Calculated properties

With r2SCAN-L, we obtain for UCo5Si3 (P4/mmm) (biaxial ε∥ = +2.25%, (001) plane) a density of electronic states g(E) within roughly 0.2 eV on either side of the Fermi level of 0.554 states/eV per atom, a spin polarisation near the Fermi level of 40.93 % and a maximum spin magnetic moment on a single atom of 1.958 Bohr magnetons.
With PBEsol, we obtain for β1-Cu3Al (Fm-3m) (ε_[111] = +1.5%, uniaxial) a density of electronic states g(E) within roughly 0.2 eV on either side of the Fermi level of 0.267 states/eV per atom, a Fermi velocity averaged over the Fermi surface of 11.69 10⁵ m/s, a ΔE vs. the undeformed cell of 2.235 meV per atom and a longitudinal stress in uniaxial tension (+) or compression (−) of 3.967 GPa.
Calculations on Nb2Cu (P63/mmc) (at 10 GPa) with PBEsol yield a density of electronic states g(E) within roughly 0.2 eV on either side of the Fermi level of 0.855 states/eV per atom.
With r2SCAN, we obtain for Y2Pt3Cu (R-3m) (in the unit cell of Y2Ru3Cu) a density of electronic states g(E) within roughly 0.2 eV on either side of the Fermi level of 0.551 states/eV per atom, an isotropically averaged Drude plasma energy of 4.078 eV, an ab-plane unscreened plasma frequency of 3.542 eV, a c-axis Drude plasma frequency of 4.981 eV, a direction-averaged ρλ of 13.15 10⁻¹⁶ Ω m² and an ab-plane ρ × λ of 17.14 10⁻¹⁶ Ω m².
With mBEEF, we obtain for AgAl4 (I4/m) a density of electronic states g(E) within roughly 0.2 eV on either side of the Fermi level of 0.335 states/eV per atom.
With HSE06, we obtain for MgSc2N (P63/mmc) (remark: doubtful: the k-mesh, or the interpolation on it, may be too coarse) a density of electronic states g(E) within roughly 0.2 eV on either side of the Fermi level of 0.724 states/eV per atom.
Calculations on TiIr2Ge (Fm-3m) with vdW-DF2 yield a density of electronic states g(E) within roughly 0.2 eV on either side of the Fermi level of 1.685 states/eV per atom and a Fermi velocity averaged over the Fermi surface of 2.079 10⁵ m/s.
Calculations on HfIrFeB2 (I-4m2) with HISS yield a density of electronic states g(E) within roughly 0.2 eV on either side of the Fermi level of 0.259 states/eV per atom.